r²SCAN+rVV10 run on P63/mmc Nb2GaC(0001) on C2/m Sc2Si2O7(110) finished: minimum distance across the interface d_min = 2.13 angstrom, interface dipole (ID) = 1.40 eV
DFT (r2SCAN) run on orthorhombic Ba₃MgGeN₄ (Pnna), temp. 300 K finished: κL along a in a single 100 nm grain = 1.5 W m⁻¹ K⁻¹, lattice thermal conductivity along the b axis within a single 100 nm grain = 2.4 W m⁻¹ K⁻¹, κL along c in a single 100 nm grain = 1.3 W m⁻¹ K⁻¹
DFT (r2SCAN) run on CaAlNbO5 (C2/c) finished: hole effective mass mh* at 6° from the (100) normal = 2.3 mₑ, hole mass 6° off the c-axis = 2.7 mₑ, b-axis hole mass mh,b = 7.3 mₑ
r²SCAN+rVV10 run on orthorhombic Hf₂Se₃S (Pmn2₁), temp. 300 K finished: phononic part of the thermal conductivity for heat flow along the crystallographic a axis = 11 W m⁻¹ K⁻¹, b-axis lattice thermal conductivity = 9.5 W m⁻¹ K⁻¹, κL,c = 1.6 W m⁻¹ K⁻¹
DFT (r2SCAN) run on Mg2ZrZn (Pmmm) finished: real part of the dielectric function at 633 nm = -0.10, imaginary permittivity ε″ at 633 nm = 12
DFT (r2SCAN) run on trigonal Ba₃Ti₃O₆(BO₃)₂ (P31m) finished: net magnetization = 0.00 μ_B/atom
HSE06 + SOC run on CaZnSn (P63/mmc), holes finished: Seebeck coefficient (1e+18 cm⁻³ doping, 900 K) = -62 μV K⁻¹, Seebeck coefficient (1e+19 cm⁻³ doping, 900 K) = -61 μV K⁻¹, Seebeck coefficient (1e+20 cm⁻³ doping, 900 K) = -39 μV K⁻¹, Seebeck coefficient (1e+21 cm⁻³ doping, 900 K) = 63 μV K⁻¹
r²SCAN + SOC run on Ba3Nb2O2(PO4)4 (P-1), electrons (remark: The electrons are so heavy that they may hop rather than move in bands, which the calculation assumes) finished: Seebeck coefficient (1e+18 cm⁻³ doping, 600 K) = -774 μV K⁻¹, Seebeck coefficient (1e+19 cm⁻³ doping, 600 K) = -576 μV K⁻¹, Seebeck coefficient (1e+20 cm⁻³ doping, 600 K) = -376 μV K⁻¹, Seebeck coefficient (1e+21 cm⁻³ doping, 600 K) = -170 μV K⁻¹